Calculations on Ba2Sr(BO3)2 in R-3m (at 300 K) with r²SCAN yield a κ_lat of 1.5 W/(m K), a lattice thermal conductivity without isotope scattering of 1.5 W/(m K), a κ_L at 100 nm grain size of 1.3 W/(m K), a lattice thermal diffusivity α_L of 0.78 mm²/s, a C_V of 1.97 MJ/(m³ K) and a heat-capacity-weighted anharmonic linewidth-to-frequency ratio in percent of 5.0.
Calculations on Ag4SnP10 in R3m with HSE06 with spin–orbit coupling yield a Seebeck coefficient at zero doping and T = 300 K of -28 μV/K, a Seebeck coefficient at zero doping and T = 600 K of -31 μV/K and a Seebeck coefficient at zero doping and T = 900 K of -34 μV/K.